Simulation summary

* Ti2PtPdIn2 in P-6m2: vdW-DF density of states within about 0.2 eV of the Fermi energy 0.838 states/eV per atom
* monoclinic SrLa5As6 in C2/m: r²SCAN+rVV10 average interband contribution to Im(ε) in the 800–2500 nm range 7.5
* K2AcBiSe4 in P2/m, neutral Bi vacancy, 32-atom cell, from the pure elements: PET-OMat-S (machine-learned potential) E_f 4.54 eV
* trigonal NbSn2S5Se in P3m1, -0.75% uniaxial deformation along [11-20]: hybrid DFT (HSE06) density of states within about 0.2 eV of the Fermi energy 0.194 states/eV per atom
* orthorhombic LiHgOCl in Pmma: r²SCAN+rVV10 E_exf per unit area 73.3 meV/Å^2, exfoliation energy per atom 149 meV atom⁻¹, exfoliation energy without layer relaxation 89.5 meV/Å^2
* monoclinic Mn2SnF8 in C2/m: r²SCAN+U shifted to the HSE06 gap energy at which direct absorption first reaches 1 per micrometre 4.61 eV, calculated excess of the optical onset over the energy gap 0.61 eV, energy at which direct absorption first reaches 10 per micrometre 5.78 eV, α_dir(589 nm) 0.00 per μm, ideal PCE at 0.5 μm absorber thickness (direct transitions only) 0.0 %
* tetragonal Ta2Ni9Zn in P4/mmm: DFT (r2SCAN) mean Ta Bader volume 12.3 Å^3, mean Ni Bader volume 11.6 Å^3, mean Zn Bader volume 10.8 Å^3
* Ba2CaAu in P4/mmm, on the lattice of Ba2SrAu: DFT (r2SCAN) calculated E_gap 0.00 eV